Simulation summary

Q: What does r2SCAN meta-GGA give for Mo₅Sc (space group P4/mmm, No. 123)?
A: The lattice constant a is 3.163 Å, the lattice constant c is 9.854 Å, the density is 8.839 g/cm³ and the mean distance to the nearest neighbour is 2.728 Å.

Task: estimate the DFT (PBEsol) result for GaY₂Sc₃N₆ (space group P6̄m2, No. 187) (remark: doubtful).
Answer: mean electronic relative permittivity 7.628 and long-wavelength refractive index (mean over directions) 2.762

Q: What does r2SCAN meta-GGA give for triclinic SmBO₃?
A: The rms displacement along one axis at 0 K (Sm) is 0.031 Å, the rms displacement along one axis at 0 K (B) is 0.052 Å and the rms displacement along one axis at 0 K (O) is 0.058 Å.

Q: What does r²SCAN and HSE06 give for Bi₂EuO₄Br (space group P4/mmm, No. 123)?
A: The static permittivity is 23.6.